At the LDA level, Al2 S1 Se1 (R3m) shows a volume of the unit cell (hexagonal axes, 12 atoms) of 222.8 Å³. According to r²SCAN, CsCl-type lithium auride (Pm-3m) (remark: doubtful) has a volume of the unit cell of 29.19 Å³, a number of atoms in the cell of 2 and a volume per atom of 14.60 Å³.